Computed values

r2SCAN+rVV10, for the best-conducting or the mean polarisation predicts that Cu₃TiTe₄ [P-43m] (remark: above a zero of ε1 at 0.81 eV that is too damped to count) has a lowest plasmon energy ħω_p (highest-conductivity or averaged polarization) of 3.75 eV.

r2SCAN, for the best-conducting or the mean polarisation gives C₁₄H₃F₄ [P-6] a lowest plasmon energy ħω_p (highest-conductivity or averaged polarization) of 1.81 eV.

r2SCAN, for the best-conducting or the mean polarisation gives MoRu3 [P-6m2] (remark: above a zero of ε1 at 1.17 eV that is too damped to count) a lowest plasmon energy ħω_p (highest-conductivity or averaged polarization) of 10.95 eV.